Calculated properties

| Formula | Symmetry | Method | Volume per atom [Å³/atom] |
|---|---|---|---|
| Sr<sub>2</sub>Mg<sub>2</sub>Bi<sub>3</sub> intermetallic | C2/m, No. 12 | r2SCAN+rVV10 | 33 |
| MgPd<sub>8</sub>Ga<sub>2</sub> intermetallic | C2/m, No. 12 | r2SCAN | 15 |
| NbNi<sub>7</sub> intermetallic | Fm-3m, No. 225 | TM | 11 |
| CTeTi<sub>3</sub> | P4/nmm, No. 129 | r2SCAN+rVV10 | 15 |